* Ta3Os (space group Pm-3n), +1.5% uniaxial strain along [110]: hybrid DFT (HSE06) density of states within about 0.2 eV of the Fermi level 0.453 states/eV per atom
* rhombohedral Ti3W(PO4)6 (space group #146), evaluated at temperature T = 300 K: DFT (r2SCAN) lattice thermal conductivity within one 100 nm grain (c) 1.3 W/(m K)
* triclinic Cu16In7Al8BSe16S16 (space group #1): r2SCANh calculated band gap with spin-orbit coupling 1.74 eV, density 4.77 g/cm³, energy above competing phases 48 meV/atom
* tetragonal TlSr2MnO5 (space group #123): r2SCAN+U distance to the next valence band of its spin 0.43 eV
* a-HfO2-Al2O3-Sc2O3-MgO (molar ratio 65.9:12.8:9.1:12.2): r2SCAN+rVV10 (remark: a learned potential made the glass) density 7.175 g/cm³, Young's modulus 147.115 GPa, mean coordination of the cations 5.788, mean bond length 2.055 Å, formation energy -3.571 eV/atom
* triclinic C8H10N14O4 (space group #2): r2SCAN+rVV10 shear modulus 8.3 GPa, Young's modulus 21.6 GPa, Poisson ratio 0.30, density 1.78 g/cm³, hydrostatic bulk modulus 16.4 GPa, universal anisotropy index 4.2
* tetragonal Ta4CoAs (space group #124): DFT (r2SCAN) phonon-limited resistivity at 300 K along the best direction in r2SCAN 69.10 μΩ cm, ratio of the highest to the lowest resistivity by direction in r2SCAN 1.54, phonon-limited resistivity at 77 K by Ziman's formula in r2SCAN 14.76 μΩ cm, rise of the phonon-limited resistivity with temperature at 300 K in r2SCAN 0.361 % per K, Drude lifetime of the electrons at 300 K 13.35 fs, plasma energy in r2SCAN 2.01 eV
* Ag3ReCl2F6 (space group C2/m): r2SCAN shifted to the HSE06 gap refractive index at 589 nm (at 18° from a) 1.59, refractive index at 589 nm (along b) 2.21, refractive index at 589 nm (at 19° from c) 2.08